First-principles data

formula & symmetry & system & method & calculated band gap [eV] \\
\hline
Y$_3$Si$_6$N$_{11}$ & P4bm & start: r²SCAN & GW (G0W0@r2SCAN) & 4.80 \\
ZrSi$_4$C$_5$ & R3m & with the lattice vectors of TiSi$_4$C$_5$ & DFT-r2SCAN & 0.92 \\
InAlPAs & R3m & - & TPSSh & 1.96 \\
AuSn3Sb & P21/c & (001) surface, 17.8 Å film & DFT-HSE06 & 0.00 \\
lanthanum yttrium oxide & P2$_1$/m & - & DFT-HSE06 & 4.21 \\
(NH$_4$)$_2$HPO$_3$·H$_2$O & P2$_1$/c & - & DFT-HSE06 & 7.27 \\
ZrVB$_2$O$_6$ & R$\bar{3}$ & - & DFT-HSE06 & 2.54 \\
Bi$_2$PtSr$_2$ & C2/m & - & DFT-HSE06 & 0.00 \\
W$_{31}$Ca & Fm$\bar{3}$m & NSP calculation & DFT-r2SCAN & 0.00 \\
Sr2Ag5Zn5 & Pmmm & - & DFT-r2SCAN & 0.00 \\
Ga$_2$Mg$_3$O$_6$ & R3m & - & evGW0@r2SCAN & 4.78 \\
SnHfS$_4$ & P$\bar{3}$m1 & with the lattice vectors of HfTiS$_4$ & DD-RSH-CAM & 1.70 \\